Simulation summary

Compound	Space group	System	Method	Electron work function [eV]
ZrCu2Ga	Fm-3m	(110) surface, 8.7 Å film	HSE06	4.5
(110)-oriented RuSi surface	Immm	top layer Si, then 2 Ru	r2SCAN	5.0